At the r2SCAN+rVV10 level, monoclinic BiPaTe₄ [P2/m] shows an E_above_hull of 46 meV/atom, a crystal binding energy relative to isolated atoms of 3.86 eV/atom, a mass density of 6.99 g/cm3 and a SOC-corrected formation energy of -0.601 eV/atom.
At the DFT-r2SCAN level, tetragonal TlLa₅S₈ [I4̄] shows an E_above_hull of 10 meV/atom, a crystal binding energy relative to isolated atoms of 5.53 eV/atom, a mass density of 5.56 g/cm3 and a SOC-corrected formation energy of -2.277 eV/atom. When TlLa5S8 (Th3P4 type, I-43d) is measured, the density is 5.63 g/cm³ (X-ray density).
According to r2SCAN+U, orthorhombic Cu₃TiO₄ [Pnnm] has an E_above_hull of 20 meV/atom and a mass density of 5.36 g/cm3.
At the r2SCAN+rVV10 level, orthorhombic Ba₂SnS₄ [Pna2₁] shows an E_above_hull of 14 meV/atom, a crystal binding energy relative to isolated atoms of 4.58 eV/atom, a mass density of 4.17 g/cm3 and a SOC-corrected formation energy of -1.691 eV/atom. Experiment gives it a density of 4.18 g/cm³ (orthorhombic, calculated from lattice parameters, X-ray).
According to r2SCAN+rVV10, triclinic C₁₇H₁₅BrO [P1̄] has an E_above_hull of 170 meV/atom, a crystal binding energy relative to isolated atoms of 5.08 eV/atom and a mass density of 1.59 g/cm3.
At the DFT-r2SCAN level, rhombohedral Cs₂GeTe₃O₁₂ [R3̄m] shows an E_above_hull of 0.0 meV/atom, a crystal binding energy relative to isolated atoms of 3.99 eV/atom, a mass density of 5.95 g/cm3 and a SOC-corrected formation energy of -1.419 eV/atom.
According to DFT-r2SCAN, orthorhombic CaY₂F₈ [Fmm2] has an E_above_hull of 52 meV/atom, a crystal binding energy relative to isolated atoms of 5.95 eV/atom and a mass density of 3.84 g/cm3.
According to DFT-r2SCAN, monoclinic CaAsP [Cc] has an E_above_hull of 69 meV/atom, a crystal binding energy relative to isolated atoms of 3.63 eV/atom and a mass density of 3.53 g/cm3.
According to r2SCAN+rVV10, triclinic C₁₄H₁₂N₄ [P1̄] has an E_above_hull of 212 meV/atom, a crystal binding energy relative to isolated atoms of 5.15 eV/atom and a mass density of 1.38 g/cm3.
According to DFT-r2SCAN, CaMg3O4 [Pmmm] has an E_above_hull of 101 meV/atom, a crystal binding energy relative to isolated atoms of 5.26 eV/atom and a mass density of 3.49 g/cm3.
At the DFT-r2SCAN level, tetragonal AgZn₂InS₄ [I4̄2m] shows an E_above_hull of 18 meV/atom, a crystal binding energy relative to isolated atoms of 3.26 eV/atom and a mass density of 4.56 g/cm3.
According to r2SCAN+rVV10, RbLi2BiI6 [R-3] has an E_above_hull of 29 meV/atom, a crystal binding energy relative to isolated atoms of 2.61 eV/atom, a mass density of 4.22 g/cm3 and a SOC-corrected formation energy of -1.036 eV/atom.